{"formula": "WRu5", "sg": "P-62m, hexagonal", "xc": "HSE06 hybrid DFT", "cell volume [Å³]": 81.74, "number of atoms in the cell": 6}
{"formula": "GaAlPAs", "sg": "Pmm2, orthorhombic", "xc": "PBEsol+D3(BJ)", "cell volume (4 atoms) [Å³]": 84.79}
{"formula": "LuUB8", "sg": "Cmmm, orthorhombic", "xc": "r2SCAN meta-GGA", "cell volume (Z = 4) [Å³]": 396.4, "volume per atom [Å³]": 9.910}
{"formula": "Sc2TiCu3", "sg": "Cmmm, orthorhombic", "xc": "DFT (PBEsol)", "cell volume (12 atoms) [Å³]": 188.0}
{"formula": "ZnS", "sg": "P3m1", "xc": "Stillinger-Weber (force field)", "cell volume (Z = 8) [Å³]": 316.0}
{"formula": "La8Ti7TcSb8O48", "sg": "P312", "xc": "r2SCAN meta-GGA", "cell volume [Å³]": 984.2, "number of formula units Z": 1}
{"formula": "NbV2W9", "sg": "Immm, orthorhombic", "xc": "HSE06 hybrid DFT", "cell volume (Z = 2) [Å³]": 371.6}
{"formula": "NiCdGa4Bi4", "sg": "C222, orthorhombic", "xc": "PET-OMat-S (machine-learned potential)", "cell volume (20 atoms) [Å³]": 514.6}
{"formula": "1T-TiS2", "xc": "r²SCAN0", "cell volume [Å³]": 61.08, "number of atoms in the cell": 3}
{"formula": "CsMnFeS3", "sg": "C2221, orthorhombic", "xc": "HSE06 hybrid DFT", "cell volume (Z = 4) [Å³]": 695.0}
{"formula": "LiDySe2", "sg": "R-3m, rhombohedral", "xc": "SevenNet-l3i5 (machine-learned potential)", "cell volume (hexagonal axes, 12 atoms) [Å³]": 280.7}
{"formula": "SrFI", "sg": "P63/mmc, hexagonal", "xc": "SevenNet-l3i5 (machine-learned potential)", "cell volume [Å³]": 164.2, "number of atoms in the cell": 6}
{"formula": "CaCo2SiSb", "sg": "I4mm, tetragonal", "xc": "DFT (PBEsol)", "cell volume [Å³]": 166.7, "number of formula units Z": 2, "volume per atom [Å³]": 16.67}
{"formula": "Sr2CuFeO6", "sg": "P4/mmm, tetragonal", "xc": "r²SCAN+U", "cell volume [Å³]": 113.5, "number of formula units Z": 1}
{"formula": "MoSSe", "sg": "Cm", "xc": "MACE-MPA-0+D3(BJ) (machine-learned potential)", "cell volume (Z = 4) [Å³]": 226.5, "volume per atom [Å³]": 18.87}
{"formula": "TiCoMo", "sg": "Imma", "xc": "HSE06 hybrid DFT", "cell volume [Å³]": 170.2, "number of formula units Z": 4}
{"formula": "LiHg2InTe4", "sg": "I-42m, tetragonal", "xc": "r²SCAN+rVV10", "cell volume [Å³]": 538.7, "number of formula units Z": 2}
{"formula": "LuSi", "sg": "P21/m, monoclinic", "xc": "HISS", "cell volume (Z = 2) [Å³]": 79.70}
{"formula": "ZrS3", "sg": "P21/m, monoclinic", "xc": "r²SCAN+D3(BJ)", "cell volume [Å³]": 166.2, "number of atoms in the cell": 8}
{"formula": "WAs", "sg": "P4/nmm, tetragonal", "xc": "LAK", "cell volume [Å³]": 64.00, "number of atoms in the cell": 4, "volume per atom [Å³]": 16.00}
{"formula": "Cs3AgSi4", "sg": "Pmmn, orthorhombic", "xc": "r2SCAN meta-GGA", "cell volume (16 atoms) [Å³]": 571.7}
{"formula": "InCdBiCl6", "sg": "P312, trigonal", "xc": "DFT (PBEsol)", "cell volume [Å³]": 278.3, "number of atoms in the cell": 9, "volume per atom [Å³]": 30.92}
{"formula": "SnAsN3", "sg": "P21", "xc": "HSE06 hybrid DFT", "cell volume [Å³]": 152.5, "number of atoms in the cell": 10}
{"formula": "HgZn4S5", "sg": "R3m", "xc": "Stillinger-Weber (force field)", "cell volume (hexagonal axes) [Å³]": 624.0, "number of formula units Z": 3}